Computed values

| formula | space group | system | theory | remark | result |
|---|---|---|---|---|---|
| sodium erbium sulfide NaErS2 | No. 166 | V_Er defect | r2SCAN with HSE06 band edges | further charges may be stable | emission bandwidth at 300 K for electron capture by a center of charge -2 0.43 eV |
| Rh2O3(II)-type Al2O3 | - | S_O defect, site 8d at 0.15 0.39 0.4 | r2SCAN with HSE06 band edges | further charges may be stable | emission bandwidth at 300 K for electron capture by a center of charge +1 0.79 eV |
| GaPSeS3 | No. 1 | V_Ga defect | r2SCAN with HSE06 band edges | further charges may be stable | free-to-bound emission linewidth at 300 K (hole capture in charge state -2) 0.54 eV |
| inverse spinel Zn2SnO4 | No. 91 | V_O defect, site 8d at 0.01 0.26 0.76 | r2SCAN with HSE06 band edges | further charges may be stable | free-to-bound emission linewidth at 300 K (hole capture in charge state +1) 0.62 eV |
| Mg3SeS2 | No. 71 | V_S defect | r2SCAN with HSE06 band edges | further charges may be stable | free-to-bound emission linewidth at 300 K (hole capture in charge state +1) 0.50 eV |
| 2-MnP4 | P-1 | N on P's site, site 2i at 0.4 0.3 0.96 | r2SCAN with HSE06 band edges | - | free-to-bound emission linewidth at 300 K (hole capture in charge state -1) 0.35 eV |
| barium zinc fluoride BaZnF4 | No. 36 | V_F defect, site 4a at 0 0.47 0.36 | r2SCAN with HSE06 band edges | - | free-to-bound emission linewidth at 300 K (hole capture in charge state -1) 0.85 eV |
| aluminum titanium oxide Al4TiO8 | No. 12 | Al_Ti defect | r2SCAN with HSE06 band edges | further charges may be stable | emission bandwidth at 300 K for electron capture by a center of charge 0 0.78 eV |
| strontium calcium phosphide SrCa2P2 | No. 164 | O_P defect | r2SCAN+rVV10 with HSE06 band edges | - | free-to-bound emission linewidth at 300 K (hole capture in charge state 0) 0.45 eV |
| bixbyite La2O3 | - | N_O defect | HSE06 | - | emission bandwidth at 300 K for electron capture by a center of charge 0 0.58 eV |
| MgCd4S5 | R3m | Li on Mg's site | r2SCAN+rVV10 with HSE06 band edges | - | emission bandwidth at 300 K for electron capture by a center of charge 0 0.51 eV |
| K2AgSb3O9 | No. 201 | V_Ag defect | r2SCAN with HSE06 band edges | further charges may be stable | emission bandwidth at 300 K for electron capture by a center of charge 0 0.60 eV |
| potassium sodium gallium antimonide K6Na3GaSb4 | No. 194 | V_Ga defect | r2SCAN+rVV10 with HSE06 band edges | further charges may be stable | free-to-bound emission linewidth at 300 K (hole capture in charge state -1) 0.36 eV |
| SrCa(CO3)2 | Pmc21 | Cl on O's site, site 2b at 0.5 0.15 0.88 | r2SCAN with HSE06 band edges | further charges may be stable | free-to-bound emission linewidth at 300 K (hole capture in charge state 0) 1.08 eV |
| magnesium sulfide MgS | No. 160 | Fe_Mg defect, site 3a at 0 0 0 | r2SCAN with HSE06 band edges | - | emission bandwidth at 300 K for electron capture by a center of charge +1 0.41 eV |
| beta-TaON | No. 14 | Ni_Ta defect | HSE06 | further charges may be stable | free-to-bound emission linewidth at 300 K (hole capture in charge state -3) 0.49 eV |
| mercury cadmium sulfide HgCd2S3 | No. 9 | Ni_Cd defect, site 4a at 0.5 0.08 0.5 | r2SCAN+rVV10 with HSE06 band edges | - | emission bandwidth at 300 K for electron capture by a center of charge +1 0.29 eV |
| zircon-type YAsO4 | - | F_O defect | r2SCAN with HSE06 band edges | further charges may be stable | free-to-bound emission linewidth at 300 K (hole capture in charge state -1) 0.73 eV |
| MgSiP2 | No. 33 | P_Si defect | r2SCAN with HSE06 band edges | further charges may be stable | free-to-bound emission linewidth at 300 K (hole capture in charge state -1) 0.54 eV |
| yttrium scandium oxide YScO3 | No. 73 | N_O defect, site 16f at 0.12 0.11 0.16 | r2SCAN with HSE06 band edges | - | emission bandwidth at 300 K for electron capture by a center of charge 0 0.67 eV |
| Sr3Te2S | No. 139 | V_S defect | r2SCAN+rVV10 with HSE06 band edges | further charges may be stable | emission bandwidth at 300 K for electron capture by a center of charge +2 0.37 eV |
| PdB2O4 | No. 122 | Ge_B defect, site 8d at 1.0 0.25 0.12 | r2SCAN with HSE06 band edges | further charges may be stable | free-to-bound emission linewidth at 300 K (hole capture in charge state 0) 0.54 eV |
| chalcopyrite BeSiN2 | - | V_Be defect | r2SCAN with HSE06 band edges | - | emission bandwidth at 300 K for electron capture by a center of charge -1 0.67 eV |
| wolframite-type ScNbO4 | - | H_i defect | DD-RSH-CAM | further charges may be stable | free-to-bound emission linewidth at 300 K (hole capture in charge state 0) 0.77 eV |
| wurtzite CdSe | P63mc | Ti on Cd's site | HSE06 | - | emission bandwidth at 300 K for electron capture by a center of charge +2 0.35 eV |
| silver zinc gallium sulfide AgZn3GaS5 | No. 1 | V_Ga defect, site 1a at 0.01 0.19 0.6 | r2SCAN with HSE06 band edges | further charges may be stable | emission bandwidth at 300 K for electron capture by a center of charge -2 0.31 eV |
| K2ThSeS2 | No. 12 | V_K defect, site 2a at 0 0 0 | r2SCAN+rVV10 with HSE06 band edges | further charges may be stable | emission bandwidth at 300 K for electron capture by a center of charge 0 0.44 eV |
| magnesium aluminum oxide Mg3Al14O24 | No. 8 | N_O defect, site 2a at 0.92 0 0.3 | r2SCAN with HSE06 band edges | - | emission bandwidth at 300 K for electron capture by a center of charge 0 0.86 eV |
| Dy2O3 | Ia-3 | As on O's site | r2SCAN with HSE06 band edges | further charges may be stable | free-to-bound emission linewidth at 300 K (hole capture in charge state -1) 0.60 eV |
| magnesium zinc telluride MgZn2Te3 | No. 9 | Zn_Te defect, site 4a at 0.37 0.24 0.63 | r2SCAN+rVV10 with HSE06 band edges | - | free-to-bound emission linewidth at 300 K (hole capture in charge state -1) 0.31 eV |
| hexagonal GaN | - | Sr_Ga defect | HSE06 | - | emission bandwidth at 300 K for electron capture by a center of charge 0 0.50 eV |
| copper magnesium indium sulfide CuMg2InS4 | No. 121 | Sn_In defect | r2SCAN with HSE06 band edges | - | free-to-bound emission linewidth at 300 K (hole capture in charge state 0) 0.41 eV |